Simulation summary

Crystal	Symmetry	Method	Cell volume V (28 atoms) [Å³]
HgSb2S4	C2/m	HSE06+D3(BJ)	661.8